DFT results

Within r²SCAN, the (110) surface of Ag2CdGeTe4 [I-4] is found to have a surface formation energy of 0.38 J m-2.
Co2Ni5Pd4 [C2/m, No. 12] was studied in r²SCAN + spin-orbit coupling, where its m_orb(Co) for M ∥ b equals 0.085 μB.
Mobile holes (h⁺) in BaO8SnV2 [C2/m, No. 12] was studied in r²SCAN + spin-orbit coupling, where its maximum power factor per unit relaxation time (PF/τ) at room temperature equals 9.9 ×10¹⁰ W/(m K² s), its maximum power factor per unit relaxation time (PF/τ) at 600 K equals 21 ×10¹⁰ W/(m K² s) and its maximum power factor per unit relaxation time (PF/τ) at 900 K equals 26 ×10¹⁰ W/(m K² s).
Within r²SCAN+U shifted to the HSE06 gap, V3(PO4)4 [P21/c] is found to have a calculated onset energy in excess of the band gap Eg of 0.18 eV, a threshold energy for direct absorption of 10 per micrometer of 4.10 eV, a linear absorption coefficient (direct transitions, 589 nm) of 0.00 per μm and a maximum theoretical PV efficiency for a 0.5-micrometer-thick absorber (direct absorption only) of 8.1 %.
Within AM05, AuCu7 [Fm-3m, No. 225] is found to have a DOS within ~0.2 eV of EF of 0.304 states/eV per atom.
Within r²SCAN, K2MnO6Tl2 [C2/m, No. 12] is found to have an unsigned on-site spin magnetic moment (Mn, w/ SOC) of 2.57 μB.
Within HSE06 + spin-orbit coupling, Al2BiSb [I-42d, No. 122] is found to have a ni(600 K) of 2.1e+15 cm⁻³ and a ni(900 K) of 1.1e+17 cm⁻³.
Within r²SCAN + spin-orbit coupling, electrons in Sr5Sn2P6 [Pbam] (remark: The undoped crystal's own electrons and holes change the coefficient by 10 μV/K or more up to 10¹⁸ per cm³ at 900 K, and the second set's often at heavier doping and lower temperature too. Those values hang on the gap, and on giving electrons and holes the same relaxation time. r2SCAN usually makes a gap too narrow. HSE06 gives these bands a gap of 1.02 eV) is found to have a thermoelectric power (TEP) at room temperature with doping of 1e+18 per cubic centimetre of -327 μV/K, a thermoelectric power (TEP) at room temperature with doping of 1e+19 per cubic centimetre of -154 μV/K and a thermoelectric power (TEP) at room temperature with doping of 1e+20 per cubic centimetre of -66 μV/K.
Within r²SCAN+U, PbFe3O(PO4)3 [P21/m] is found to have a K/G of 2.16, a speed of sound (longitudinal) of 5.77 km/s, a transverse acoustic velocity of 3.09 km/s, an average sound velocity of 3.45 km/s, a Debye temperature θD of 442 K and a minimum lattice thermal conductivity of 1.2 W/(m·K).
AuSc2Zn2 [Cm, No. 8] was studied in r²SCAN, where its electronic density of states N(EF) with SO coupling equals 0.60 per eV per atom.
Within r²SCAN+rVV10, Ca2I6Pu [C2/m, No. 12] is found to have a cell volume per atom of 41.0 Å³ per atom.
CsRb3Cr2O8 [P-3m1] was studied in r²SCAN, where its hole eff. mass (ab plane) equals 7.3 m0 and its mh* along c equals 9.8 m0.